First-principles data

rhombohedral NbIr3Ba4O12 in R-3m, at 300 kelvin by r2SCAN meta-GGA → frequency below which heat is carried (50%) 60 cm-1, frequency below which heat is carried (90%) 225 cm-1
La3AlCrS7 in P21, at 300 K by r2SCAN meta-GGA → frequency below which heat is carried (50%) 31 cm-1, frequency below which heat is carried (90%) 79 cm-1
tetragonal AlZnBS4 in I-4, at 600 kelvin by r2SCAN meta-GGA → frequency below which heat is carried (50%) 48 cm-1, frequency below which heat is carried (90%) 95 cm-1
orthorhombic IrCs2OCl5 in Cmcm, at 300 kelvin by r²SCAN+rVV10 → frequency below which heat is carried (50%) 22 cm-1, frequency below which heat is carried (90%) 61 cm-1
Ce3CdAlS7 in P63, at 600 K by r2SCAN meta-GGA → frequency below which heat is carried (50%) 33 cm-1, frequency below which heat is carried (90%) 86 cm-1
monoclinic EuPSe3 in P2_1/c, at 300 kelvin by r²SCAN+rVV10 → frequency below which heat is carried (50%) 27 cm-1, frequency below which heat is carried (90%) 67 cm-1
cinnabar-type mercury(II) selenide in P3_221, at 300 kelvin by r²SCAN+rVV10 → frequency below which heat is carried (50%) 23 cm-1, frequency below which heat is carried (90%) 85 cm-1
hexagonal Nb5N6 in P6_3/mcm, at 600 kelvin by r2SCAN meta-GGA → frequency below which heat is carried (50%) 137 cm-1, frequency below which heat is carried (90%) 263 cm-1
orthorhombic Mn2SrS4 in Fdd2, at 600 kelvin by r2SCAN meta-GGA → frequency below which heat is carried (50%) 39 cm-1, frequency below which heat is carried (90%) 113 cm-1
orthorhombic LuSeO3Cl in Pnma, at 300 kelvin by r2SCAN meta-GGA → frequency below which heat is carried (50%) 45 cm-1, frequency below which heat is carried (90%) 135 cm-1
dinickel orthosilicate olivine, at 600 kelvin by r²SCAN+U → frequency below which heat is carried (50%) 80 cm-1, frequency below which heat is carried (90%) 182 cm-1
CuPdP2O7 in C2/c, at 600 K by r2SCAN meta-GGA → frequency below which heat is carried (50%) 55 cm-1, frequency below which heat is carried (90%) 214 cm-1
orthorhombic Cu4O9P2 in Pnma, at 300 kelvin by r2SCAN meta-GGA → frequency below which heat is carried (50%) 39 cm-1, frequency below which heat is carried (90%) 224 cm-1
tetragonal MnZnTe2 in P-4m2, at 300 kelvin by r²SCAN+rVV10 → frequency below which heat is carried (50%) 30 cm-1, frequency below which heat is carried (90%) 66 cm-1
monoclinic ScYGe2O7 in C2, at 300 kelvin by r2SCAN meta-GGA → frequency below which heat is carried (50%) 74 cm-1
MgGa2Se2S2 in R-3m, at 300 K by r²SCAN+rVV10 → frequency below which heat is carried (50%) 63 cm-1, frequency below which heat is carried (90%) 108 cm-1
hexagonal gadolinium sesquioxide in P-3m1, at 600 kelvin by r2SCAN meta-GGA → frequency below which heat is carried (50%) 74 cm-1, frequency below which heat is carried (90%) 367 cm-1
K2Hf3OF12 in R-3m, at 600 K by r2SCAN meta-GGA → frequency below which heat is carried (50%) 54 cm-1, frequency below which heat is carried (90%) 152 cm-1
monoclinic Ca5SrTe6 in C2/m, at 600 kelvin by r²SCAN+rVV10 → frequency below which heat is carried (50%) 44 cm-1, frequency below which heat is carried (90%) 84 cm-1
AgIn2SbTe2 in I-4m2, at 300 K by r²SCAN+rVV10 → frequency below which heat is carried (50%) 26 cm-1, frequency below which heat is carried (90%) 69 cm-1
trigonal Ca2SrP2 in P-3m1, at 300 kelvin by r²SCAN+rVV10 → frequency below which heat is carried (50%) 57 cm-1, frequency below which heat is carried (90%) 168 cm-1
orthorhombic V2CuBaO7 in Pnma, at 600 kelvin by r2SCAN meta-GGA → frequency below which heat is carried (50%) 57 cm-1, frequency below which heat is carried (90%) 337 cm-1
orthorhombic niobium oxide phosphate (NbO(PO4)) in Pna2_1, at 300 kelvin by r2SCAN meta-GGA → frequency below which heat is carried (90%) 615 cm-1
pyrite-type ruthenium(IV) sulfide, at 600 kelvin by r2SCAN meta-GGA → frequency below which heat is carried (50%) 115 cm-1, frequency below which heat is carried (90%) 290 cm-1
sillenite Bi12GeO20, at 300 kelvin by r2SCAN meta-GGA → frequency below which heat is carried (50%) 30 cm-1, frequency below which heat is carried (90%) 227 cm-1
NiGa2TeO6 in C2/c, at 600 K by r²SCAN+U → frequency below which heat is carried (50%) 56 cm-1, frequency below which heat is carried (90%) 159 cm-1
hexagonal Mo9Se11 in P6_3/m, at 600 kelvin by r2SCAN meta-GGA → frequency below which heat is carried (50%) 26 cm-1, frequency below which heat is carried (90%) 47 cm-1
monoclinic Al2Ag2Se3S in C2, at 300 kelvin by r2SCAN meta-GGA → frequency below which heat is carried (50%) 35 cm-1, frequency below which heat is carried (90%) 246 cm-1
monoclinic Bi2AsS2 in C2/m, at 300 kelvin by r²SCAN+rVV10 → frequency below which heat is carried (50%) 33 cm-1, frequency below which heat is carried (90%) 75 cm-1
trigonal TaCoTe2 in P3m1, at 300 kelvin by r²SCAN+rVV10 → frequency below which heat is carried (50%) 54 cm-1, frequency below which heat is carried (90%) 90 cm-1
monoclinic niobium(IV) telluride, at 600 kelvin by r²SCAN+rVV10 → frequency below which heat is carried (50%) 42 cm-1, frequency below which heat is carried (90%) 91 cm-1
tetragonal BeCdS2 in I-42d, at 300 kelvin by r2SCAN meta-GGA → frequency below which heat is carried (50%) 38 cm-1, frequency below which heat is carried (90%) 89 cm-1